DFT results

alpha-Bi2Pd (space group C2/m) by r2SCAN => mean Bader effective charge QB of Pd -0.51 e, mean Bader effective charge QB of Bi 0.25 e
ScMnAl (space group Amm2) by r2SCAN => mean Bader effective charge QB of Sc 1.41 e, mean Bader effective charge QB of Mn -0.90 e, mean Bader effective charge QB of Al -0.51 e
CuMgRbS2 (space group Cmme) by r2SCAN+rVV10 => mean Bader effective charge QB of Rb 0.83 e, mean Bader effective charge QB of Cu 0.30 e, mean Bader effective charge QB of Mg 1.66 e, mean Bader effective charge QB of S -1.39 e
C6H12N6O10Zn (space group P-1) by r2SCAN+rVV10 => mean Bader effective charge QB of Zn 1.40 e, mean Bader effective charge QB of C 0.44 e, mean Bader effective charge QB of O -0.84 e, mean Bader effective charge QB of N -0.21 e, mean Bader effective charge QB of H 0.47 e
CaGa2Pt (space group Cmcm) by r2SCAN => mean Bader effective charge QB of Ca 1.39 e, mean Bader effective charge QB of Pt -1.57 e, mean Bader effective charge QB of Ga 0.09 e
Ni7Pd2Y3 (space group R-3m) by r2SCAN => mean Bader effective charge QB of Y 1.61 e, mean Bader effective charge QB of Ni -0.50 e, mean Bader effective charge QB of Pd -0.66 e
AuMn (space group P4/mmm) by r2SCAN => mean Bader effective charge QB of Mn 0.97 e, mean Bader effective charge QB of Au -0.97 e
Ir6MgTa5 (space group Immm) by r2SCAN => mean Bader effective charge QB of Mg 1.62 e, mean Bader effective charge QB of Ta 1.38 e, mean Bader effective charge QB of Ir -1.42 e
HgMgO2 (space group R-3m) by r2SCAN => mean Bader effective charge QB of Mg 1.76 e, mean Bader effective charge QB of Hg 0.80 e, mean Bader effective charge QB of O -1.28 e
Cd2F7Na2Rb (space group I4/mmm) by r2SCAN => mean Bader effective charge QB of Rb 0.92 e, mean Bader effective charge QB of Na 0.90 e, mean Bader effective charge QB of Cd 1.49 e, mean Bader effective charge QB of F -0.81 e
CaH12Sr6 (space group R-3) by r2SCAN => mean Bader effective charge QB of Sr 1.42 e, mean Bader effective charge QB of Ca 1.43 e, mean Bader effective charge QB of H -0.82 e
AtAu4Cl3 (space group Cmm2) by r2SCAN+rVV10 => mean Bader effective charge QB of Au 0.23 e, mean Bader effective charge QB of At 0.13 e, mean Bader effective charge QB of Cl -0.35 e
La6Ga11NbO28 (space group C2) by r2SCAN => mean Bader effective charge QB of La 2.24 e, mean Bader effective charge QB of Ga 1.93 e, mean Bader effective charge QB of Nb 2.88 e, mean Bader effective charge QB of O -1.34 e
Ba2IF3 (space group P-3m1) by r2SCAN => mean Bader effective charge QB of Ba 1.66 e, mean Bader effective charge QB of I -0.77 e, mean Bader effective charge QB of F -0.85 e
CsO5Sr2U (space group Immm) by r2SCAN+U => mean Bader effective charge QB of Cs 0.81 e, mean Bader effective charge QB of Sr 1.60 e, mean Bader effective charge QB of U 2.73 e, mean Bader effective charge QB of O -1.35 e
Bi2O4Sr (space group R-3m) by r2SCAN+rVV10 => mean Bader effective charge QB of Sr 1.65 e, mean Bader effective charge QB of Bi 1.75 e, mean Bader effective charge QB of O -1.28 e
CeNa9S12Si4 (space group C2) by r2SCAN => mean Bader effective charge QB of Na 0.87 e, mean Bader effective charge QB of Ce 1.93 e, mean Bader effective charge QB of Si 2.00 e, mean Bader effective charge QB of S -1.48 e
BiLa3Sn4 (space group I4/mcm) by r2SCAN => mean Bader effective charge QB of La 1.42 e, mean Bader effective charge QB of Sn -0.72 e, mean Bader effective charge QB of Bi -1.37 e
gamma-SeO2 (space group Pmc21) by r2SCAN+rVV10 => mean Bader effective charge QB of Se 2.10 e, mean Bader effective charge QB of O -1.05 e
ScHfAu2Ga2 (space group P-6m2) by r2SCAN => mean Bader effective charge QB of Sc 1.65 e, mean Bader effective charge QB of Hf 1.59 e, mean Bader effective charge QB of Au -1.45 e, mean Bader effective charge QB of Ga -0.17 e
Br18KNb6Y (space group R3) by r2SCAN+rVV10 => mean Bader effective charge QB of K 0.88 e, mean Bader effective charge QB of Y 2.09 e, mean Bader effective charge QB of Nb 1.23 e, mean Bader effective charge QB of Br -0.58 e
Te4TiY2 (space group C2/m) by r2SCAN+rVV10 => mean Bader effective charge QB of Y 1.81 e, mean Bader effective charge QB of Ti 1.28 e, mean Bader effective charge QB of Te -1.22 e
ClPtTe (space group P4_2/mmc) by r2SCAN+rVV10 => mean Bader effective charge QB of Pt -0.07 e, mean Bader effective charge QB of Te 0.52 e, mean Bader effective charge QB of Cl -0.45 e
Cl6CsTlZr (space group P-31c) by r2SCAN+rVV10 => mean Bader effective charge QB of Cs 0.89 e, mean Bader effective charge QB of Tl 0.79 e, mean Bader effective charge QB of Zr 2.46 e, mean Bader effective charge QB of Cl -0.69 e